DFT results

trigonal InAlWO6 (P-31c), under biaxial strain of +2% in the (0001) plane | r2SCAN+D3(BJ)-ATM | lowest zone-centre optic mode frequency (negative when imaginary): 104.6 1/cm | one-third of the trace of the high-frequency dielectric tensor: 4.680 | directionally averaged long-wavelength refractive index: 2.163 | birefringence (n_e − n_o): -0.139